First-principles data

| formula | symmetry | case | theory | remark | result | experiment |
|---|---|---|---|---|---|---|
| Cs<sub>3</sub>ThPu<sub>2</sub>Se<sub>6</sub> | C2/m | - | r2SCAN+rVV10 | - | computed E<sub>g</sub>^SOC 0.00 eV | - |
| PbC12N4H10Cl2 | P-1 | electrons | HSE06+SOC | - | thermopower at 900 K for a doping level of 1e+18 cm⁻³ -713 μV/K; thermopower at 900 K for a doping level of 1e+19 cm⁻³ -514 μV/K; thermopower at 900 K for a doping level of 1e+20 cm⁻³ -315 μV/K; thermopower at 900 K for a doping level of 1e+21 cm⁻³ -110 μV/K | - |
| K<sub>2</sub>PdSe<sub>2</sub> | Immm | holes | r2SCAN+SOC | The undoped crystal's own electrons and holes change the coefficient by 10 μV/K or more up to 10¹⁹ per cm³ at 900 K, and the second set's often at heavier doping and lower temperature too. Those values, of which some even have their sign reversed, hang on the gap, and on giving electrons and holes the same relaxation time. r2SCAN usually makes a gap too narrow. HSE06 gives these bands a gap of 1.62 eV | thermopower at 900 K for a doping level of 1e+18 cm⁻³ -99 μV/K; thermopower at 900 K for a doping level of 1e+19 cm⁻³ 581 μV/K; thermopower at 900 K for a doping level of 1e+20 cm⁻³ 437 μV/K; thermopower at 900 K for a doping level of 1e+21 cm⁻³ 240 μV/K | - |
| Ag<sub>2</sub>MgSiS<sub>4</sub> | I-42m | - | r2SCAN | signs depend on the cell's orientation | piezoelectric stress coefficient e<sub>14</sub> -0.26 C m⁻²; piezoelectric stress coefficient e<sub>36</sub> -0.35 C m⁻² | - |
| C<sub>4</sub>H<sub>14</sub>Cl<sub>2</sub>NO<sub>8</sub>Sm | P2<sub>1</sub> | - | r2SCAN and r2SCAN+rVV10 | signs depend on the cell's orientation | ionic Pockels tensor component r<sub>22</sub>^ion -0.74 pm/V; ionic Pockels tensor component r<sub>61</sub>^ion 0.49 pm/V; ionic Pockels tensor component r<sub>63</sub>^ion 0.34 pm/V; ionic Pockels tensor component r<sub>43</sub>^ion -0.15 pm/V; ionic Pockels tensor component r<sub>32</sub>^ion 0.46 pm/V; ionic Pockels tensor component r<sub>52</sub>^ion 0.10 pm/V | - |
| SbOF | Pnma | - | r2SCAN+rVV10 | - | formation energy per atom -1.89 eV per atom | - |
| C<sub>14</sub>H<sub>16</sub>N<sub>2</sub>S | P-1 | - | r2SCAN+rVV10 | - | Pugh's ratio B/G 1.82; v<sub>l</sub> 3.60 km/s; shear wave velocity 2.03 km/s; mean sound velocity v<sub>m</sub> 2.25 km/s; Debye temperature θ<sub>D</sub> 321 K; minimum lattice contribution to the thermal conductivity 0.97 W m⁻¹ K⁻¹ | - |
| Zn<sub>4</sub>V<sub>2</sub>O<sub>9</sub> | P2<sub>1</sub> | native oxygen interstitial (O<sub>i</sub>) | r2SCAN with HSE06 band edges | - | zero-phonon line for hole capture in charge state -1 2.30 eV; classical energy barrier for hole capture by multiphonon emission at charge -1 0.04 eV | - |
| K<sub>2</sub>Cr<sub>3</sub>O<sub>10</sub> | P2<sub>1</sub>/c | - | r2SCAN | - | Bader volume averaged over K sites 19.9 Å³; Bader volume averaged over Cr sites 7.3 Å³; Bader volume averaged over O sites 17.7 Å³ | - |
| C<sub>4</sub>H<sub>8</sub>AsOPS<sub>2</sub> | P-1 | - | r2SCAN+rVV10 | - | m<sub>e</sub>* 1.50 m₀ | - |
| Be<sub>2</sub>SeTe | I-42d | (110) facet, 5.7-Å-thick slab | PBEsol+D3 | - | computed E<sub>g</sub>^dir 1.396 eV | - |
| CuMgAuSiTe<sub>4</sub> | I-4 | - | r2SCAN+rVV10 | - | a-axis lattice thermal conductivity at 300 K (r2SCAN, phonon BTE) 0.63 W m⁻¹ K⁻¹; phonon thermal conductivity along b at 300 K from r²SCAN Boltzmann transport calculations 0.63 W m⁻¹ K⁻¹; lattice thermal conductivity κ<sub>L</sub> in the c direction at 300 K from the phonon BTE with the r2SCAN functional 0.35 W m⁻¹ K⁻¹; Λ<sub>50</sub> at 300 K (phonon BTE, r2SCAN) 4.2 nm; Tr(κ<sub>L</sub>)/3 of the isotopically pure material at 300 K (BTE, r2SCAN functional) 0.56 W m⁻¹ K⁻¹; relative weight of four-phonon processes in the scattering of heat-conducting phonons at 300 K (r2SCAN Boltzmann transport) 23.8 % | - |
| LaNiAsN | P4/nmm | - | r2SCAN | - | volume 15.9 Å³/atom | - |
| CdAl<sub>4</sub>As<sub>4</sub>S | R3m | neutral arsenic vacancy (V<sub>As</sub>), Wyckoff position 3a at (0, 0, 0.95), As-rich limit | r2SCAN | ends as Cd on As's site beside a vacancy of Cd | E<sub>f</sub> (unrelaxed) 4.81 eV; change in total magnetization 1 μ_B | - |
| Fr<sub>2</sub>RbLuF<sub>6</sub> | Fm-3m | - | r2SCAN | - | average partial charge on francium by Bader partitioning 0.94 e; average partial charge on rubidium by Bader partitioning 0.90 e; average partial charge on lutetium by Bader partitioning 2.32 e; average partial charge on fluorine by Bader partitioning -0.85 e | - |
| Ca<sub>5</sub>LaAg<sub>6</sub> | Cmmm | - | r2SCAN | - | DOS at the Fermi level 0.72 per eV per atom | - |
| La<sub>4</sub>SnTe<sub>2</sub>S | Imma | - | r2SCAN+rVV10 | - | CIE L* 63; a* coordinate in CIELAB color space -3; color parameter b* 4; CIE 1976 a,b chroma 5 | - |
| epsilon-Ag<sub>3</sub>Sn | - | - | r2SCAN | - | linear thermal expansion coefficient α<sub>a</sub> at 300 K 19.5 ×10⁻⁶ K⁻¹; b-axis CTE at 300 K 30.0 ×10⁻⁶ K⁻¹; linear thermal expansion coefficient along the c axis at 300 K 23.0 ×10⁻⁶ K⁻¹ | linear thermal expansion coefficient 22.2 10⁻⁶/K (289 to 509 K), linear thermal expansion coefficient 21 10⁻⁶/K (298 to 333 K) |
| LaZn<sub>2</sub>Al<sub>2</sub> | P4/mmm | - | HSE06 | - | lowest q = 0 optical phonon frequency ν<sub>opt</sub> (minus sign if imaginary) 126.4 cm^-1 | - |
| LuBiO<sub>3</sub> | C2/c | substitutional zirconium impurity at the lutetium site (Zr<sub>Lu</sub>), 4c site (0.25, 0.25, 0) | r2SCAN with HSE06 band edges | - | spectral width of the emission at T = 300 K (h⁺ capture, initial q = 0) 0.69 eV | - |
| Si<sub>3</sub>GeC<sub>4</sub> | Amm2 | - | HSE06 | - | computed E<sub>g</sub>^dir 3.564 eV | - |
| KYbS<sub>2</sub> | R-3m | - | r2SCAN | - | interband contribution to ε<sub>2</sub> at 0.5 eV 0.80; interband contribution to ε<sub>2</sub> at 0.75 eV 4.7; interband contribution to ε<sub>2</sub> at 1 eV 2.5; interband contribution to ε<sub>2</sub> at 1.25 eV 1.4; interband contribution to ε<sub>2</sub> at 1.5 eV 1.2; interband contribution to ε<sub>2</sub> at 2 eV 0.81 | - |
| ZnMo2O7 | P21 | Co on Zn's site | r2SCAN with HSE06 band edges | - | zero-phonon line energy E<sub>ZPL</sub> for capture of an electron by the defect with charge +1 2.97 eV; lattice reorganization energy λ (e⁻ capture, initial q = +1) 0.79 eV; mean phonon energy E<sub>ph</sub> for capture of an electron by the +1 charge state 84 meV; lower-bound Huang-Rhys factor for capture of an electron by the defect with charge +1 9.4; classical electron capture barrier ΔE<sub>b</sub> (initial charge +1) 1.49 eV; emission maximum assuming radiative electron capture by a center of charge +1 2.17 eV | - |
| cubic Sc2O3 | Ia-3 | F on O's site next to N on O's site | r2SCAN | - | metastable (+4/+3) level relative to the valence band maximum 0.19 eV | - |